Simulation summary

| crystal | space group | theory | volume of the conventional unit cell (Z = 4) [Å³] |
|---|---|---|---|
| BaMnSn2 | I4/mmm | PET-OMat-S (machine-learned potential) | 507.8 |